Calculated properties

Within r2SCAN, the Co_{Zn} defect (site 2 of 3) in SnIn3Zn4Ba2 (C222) (1 in 12) is found to have a unit-cell parameter a of 6.616 angstrom, a b-axis lattice constant of 6.663 angstrom, a unit-cell parameter c of 11.54 angstrom, a ⟨d_NN⟩ (dopant site, 4-fold coordination) of 2.675 angstrom and an atomic volume change ΔΩ/Ω_0 of -0.388 %.
Within PET-OMAD-S (machine-learned potential), YZnGa (P63mc) (at 4 GPa) is found to have a softest optical mode frequency at q = 0 (negative if unstable) of 117.8 cm^-1.
Ni12AlP3 (P4/mmm) (-1.6% biaxial strain in the (100) plane) was studied in r2SCAN, where its DOS near E_F (about ±0.4 eV) equals 0.714 states/eV per atom, its strain-induced change in total energy equals 5.445 meV/atom and its mean in-plane stress σ_∥ (positive = tensile) equals -5.337 GPa.
Within r2SCAN, Ga6Cu5Ca3 (Pmmn) is found to have a Ca 3d projected DOS at the Fermi level (states/eV per Ca atom) of 0.36, a Cu 3d projected DOS at the Fermi level (states/eV per Cu atom) of 0.099, a Ga 4s projected DOS at the Fermi level (states/eV per Ga atom) of 0.051 and a Ga 4p projected DOS at the Fermi level (states/eV per Ga atom) of 0.42.